Simulation summary

At the r²SCAN+rVV10 with HSE06 band edges level, the WC-type MoP(0001)/tetragonal CuGaTe<sub>2</sub>(110) interface (remark: this method failed a lab check: a barrier's change between two metals on one substrate) shows a Schottky barrier Φ<sub>n</sub> of 1.07 eV and a Schottky barrier Φ<sub>p</sub> of 0.125 eV.
According to r²SCAN with HSE06 band edges, the α-Ga<sub>2</sub>O<sub>3</sub>(0001)/ScZn<sub>12</sub> interface (remark: this method failed its lab check) has a Schottky barrier Φ<sub>n</sub> of 0.35 eV and a Schottky barrier Φ<sub>p</sub> of 4.28 eV.